Pt₂Ge₅ (C2/c), oxygen interstitial by DFT (r2SCAN) → volume that one added O atom takes up 10.0 Å³, change of the cell's net moment with one O atom added 0.00 μB
Ga₃CuSr₂ (P6̄m2) by SevenNet-0 (machine-learned potential) → shear modulus (Hill average) 11.20 GPa, Young's modulus (Hill average) 30.34 GPa, elastic constant C11 58.59 GPa, elastic constant C12 39.17 GPa, elastic constant C13 22.09 GPa, elastic constant C33 41.80 GPa
CoB (Pnma) by r2SCAN + spin-orbit coupling (remark: The undoped crystal's own electrons and holes change the coefficient by 10 μV/K or more up to 10²¹ per cm³ at 300 K, up to 10²¹ at 600 K and up to 10²¹ at 900 K, and the second set's often at heavier doping and lower temperature too. Those values, of which some even have their sign reversed, hang on the overlap, and on giving electrons and holes the same relaxation time. r2SCAN can close a real gap. HSE06 gives these bands a gap of 0.11 eV) → undoped Seebeck coefficient (c, 300 K) -33 μV/K, undoped Seebeck coefficient (c, 600 K) -28 μV/K, undoped Seebeck coefficient (c, 900 K) -33 μV/K
NiBaTeO₆ (P312) by r2SCAN+U → elastic constant (C11) 213 GPa, elastic constant (C12) 89.0 GPa, elastic constant (C13) 59.3 GPa, elastic constant (C33) 141 GPa, elastic constant (C44) 38.5 GPa, elastic constant (C15) -17.2 GPa
CsKPtP2 (Cmcm) by r2SCAN+rVV10 → energy above hull 0.0 meV/atom, cohesive energy 3.67 eV/atom, density 5.15 g/cm³, formation energy with spin-orbit coupling -0.669 eV/atom
ordered RbIn₀.₅Ga₀.₅Te₂ (I4̄2m), temperature: 600, bands: hse06, carriers: electrons, doping: 19 by phonons at Γ and the response to a field (r2SCAN+rVV10) → static permittivity, as AMSET was given it 9.3, polar phonon's effective energy 18 meV
C₈H₂₀Br₂CoO₆ (P1̄) by r2SCAN+rVV10 and HSE06 → electronic permittivity 2.55, ionic permittivity 0.91, refractive index 1.60, birefringence 0.041, reflectance below the gap 0.053, electronic polarisability 28.0 Å³ per formula unit
Bi₃PbBa₄O₁₂ (R3̄) by r2SCAN+rVV10 → contrast of the reflectance between polarisations at 555 nm 1 points
ZrNiAl3 (P21/m) by DFT (r2SCAN) → reflectance (450 nm) 50 %, reflectance (550 nm) 51 %, reflectance (633 nm) 52 %, reflectance (650 nm) 52 %
V₂TaC₃ (P4/nmm) by DFT (r2SCAN) → density of states within about 0.4 eV of the Fermi level 0.507 states/eV per atom
Cr₂BaS₄ (Pmmn), at T = 600 K by DFT (r2SCAN) → median free path (heat carriers) 11 nm, median speed (heat carriers) 2.8 km/s, median lifetime (heat carriers) 4.4 ps
IrCo (I4₁/amd) by r2SCAN + spin-orbit coupling → orbital moments (spins along c, Co) 0.065 μB, orbital moments (spins along c, Ir) -0.015 μB, orbital moments (spins along a, Ir) -0.025 μB